DFT results

With DFT (r2SCAN), we obtain for TiV2C3 [C2/m] an enthalpy of formation of -0.69 eV per atom. With DFT (r2SCAN), we obtain for Ti₂WPt [P4/mmm] an enthalpy of formation of -0.57 eV per atom. Calculations on Ta₃Fe₃Co₃ZnAl₂ [Imm2] with DFT (r2SCAN) yield an enthalpy of formation of -0.29 eV per atom. Calculations on Bi₂NiGaO₆ [R3] with r2SCAN+U yield an enthalpy of formation of -1.43 eV per atom. With hybrid DFT (HSE06), we obtain for IrNiSi [P4/nmm] (remark: doubtful: it includes the strain energy of another functional's geometry) an enthalpy of formation of -0.56 eV per atom. Calculations on VO(PO₄) [P4/n] with r2SCAN+rVV10 yield an enthalpy of formation of -2.48 eV per atom. As measured, VO(PO4) (phase not stated) has a formation enthalpy of -1658.5 kJ/mol (298 K). With r2SCAN+rVV10, we obtain for Sc3Sb2Te [P63/mmc] an enthalpy of formation of -1.24 eV per atom. Calculations on tarapacaite (K₂CrO₄) with vdW-DF2 yield an enthalpy of formation of -2.35 eV per atom. Measurements on it find a formation enthalpy of -1404 kJ/mol, or -2.079 eV/atom (298 K). Calculations on C₁₀H₈CuN₂O₆PV [P1̄] with r2SCAN+rVV10 yield an enthalpy of formation of -0.66 eV per atom. Calculations on NbS [P6₃/mmc] (started as wurtzite) with RPA@r2SCAN (remark: doubtful: it includes the strain energy of another functional's geometry) yield an enthalpy of formation of -0.57 eV per atom. Calculations on AgGaP₂Se₆ [Pbca] with r2SCAN+rVV10 yield an enthalpy of formation of -0.28 eV per atom. With vdW-DF2, we obtain for AgNCS [P2₁/m] an enthalpy of formation of 0.07 eV per atom. As measured, AgNCS (thiocyanate, C2/c) has a formation enthalpy of 21 kcal/mol (298 K). With r2SCAN+rVV10, we obtain for PuH2Cl6 [C2/c] an enthalpy of formation of -1.42 eV per atom. Calculations on Sr2NiIr3Ga4 [P-4m2] with DFT (r2SCAN) yield an enthalpy of formation of -0.58 eV per atom. Calculations on Ba₆AsS₃Br₂ [C2/m] with r2SCAN+rVV10 yield an enthalpy of formation of -2.19 eV per atom. Calculations on Pd₆AuSn [P4/mmm] with DFT (r2SCAN) yield an enthalpy of formation of -0.28 eV per atom. Calculations on MgSe [P4/nmm] with r2SCAN+rVV10 yield an enthalpy of formation of -1.32 eV per atom. Experiment gives MgSe (phase not stated) a formation enthalpy of -272.9 kJ/mol. Calculations on Cs₂YbCdBi₂ [P4̄m2] with r2SCAN+rVV10 yield an enthalpy of formation of -0.70 eV per atom. Calculations on Sc₂O₂Te [P6₃/mmc] with DFT (r2SCAN) yield an enthalpy of formation of -2.95 eV per atom. With r2SCAN+rVV10, we obtain for C₂₄H₃₄O₂S₂ [P1̄] an enthalpy of formation of -0.16 eV per atom. Calculations on CSi₂ [P3m1] with DFT (PBEsol) yield an enthalpy of formation of 0.18 eV per atom. Calculations on Zr₂Nb₃Sn₃ [I4/m] with DFT (r2SCAN) yield an enthalpy of formation of -0.36 eV per atom. Calculations on LaCuSb [I4₁md] with DFT (r2SCAN) yield an enthalpy of formation of -0.90 eV per atom. With MACE-MPA-0 (machine-learned potential), we obtain for Zr₂MoPd [P4/mmm] an enthalpy of formation of -0.41 eV per atom. With r2SCAN+rVV10, we obtain for Cu2ZnSnSe2S2 [Fmm2] an enthalpy of formation of -0.51 eV per atom. Calculations on Na₄SnO₃ [Cc] with DFT (r2SCAN) yield an enthalpy of formation of -1.54 eV per atom. Calculations on hexagonal MnNiGe [P6₃/mmc] with DFT (r2SCAN) yield an enthalpy of formation of -0.29 eV per atom. Calculations on Zr3Ni7As4 [C2/m] with DFT (r2SCAN) yield an enthalpy of formation of -0.72 eV per atom. Calculations on CuHg₂GaTe₄ [I4̄] with MACE-MPA-0 (machine-learned potential) yield an enthalpy of formation of -0.25 eV per atom. Calculations on V6PdSb [Pm-3] with r2SCAN-L (remark: doubtful: it includes the strain energy of another functional's geometry) yield an enthalpy of formation of -0.13 eV per atom. With r2SCAN+rVV10, we obtain for FeInIrS₅ [P3m1] an enthalpy of formation of -0.45 eV per atom. With SCAN, we obtain for SnMgS₂ [I4̄2d] (remark: doubtful: it includes the strain energy of another functional's geometry) an enthalpy of formation of -0.86 eV per atom.